Calculated properties

1. infinite-layer LaNiO$_2$: r2SCAN meta-GGA conventional cell volume (Z = 1) 52.56 Å³
2. PdCoSi (P$\bar{6}$2m, No. 189): DFT-LDA unit-cell volume (Z = 3) 107.1 Å³
3. Cr$_2$O$_3$F$_3$ (R3, No. 146): r2SCAN+U cell volume (hexagonal axes) 266.6 Å³, number of atoms in the cell 24
4. MgCu$_2$SbS$_4$ (I$\bar{4}$2m, No. 121): HSE06 hybrid DFT cell volume 344.5 Å³, number of formula units Z 2
5. ScMoB$_3$ (Cmcm, No. 63): r2SCAN meta-GGA cell volume (Z = 4) 198.8 Å³
6. Mg$_3$Cu$_2$In (P4/mmm, No. 123): HSE06 hybrid DFT cell volume V (Z = 1) 108.7 Å³
7. niobyl arsenate (P4/nmm, No. 129): DFT (PBE) unit cell volume (Z = 2) 190.0 Å³
8. WC-type NbN (P-6m2): DFT (PBEsol) cell volume V (Z = 1) 21.29 Å³, volume per atom 10.64 Å³